1. Au$_2$Pt (space group C2/m), under uniaxial strain of +2.4% in the [100] direction: EAM (force field) (remark: without LO-TO splitting) highest optical phonon frequency at Γ 137 cm^-1
2. Ga$_2$AgCuS$_2$Se$_2$ (space group P1), keeping the CuAgIn$_2$S$_2$Se$_2$ lattice: MACE-MPA-0 (machine-learned potential) (remark: without LO-TO splitting) highest optical phonon frequency at Γ 247 cm^-1
3. Nb$_3$ZrC$_2$N$_2$ (space group P3m1): SevenNet-0 (machine-learned potential) (remark: without LO-TO splitting) highest optical phonon frequency at Γ 600 cm^-1
4. V$_2$WTiGe$_2$ (space group P4mm): DFT (PBEsol) (remark: without LO-TO splitting) highest optical phonon frequency at Γ 330 cm^-1